Calculated properties

crystal & space group & case & functional & energy above rivals once emptied of H [meV per atom] \\
\hline
SrAlGeH & P3m1 & element: H & DFT-r2SCAN & -2 \\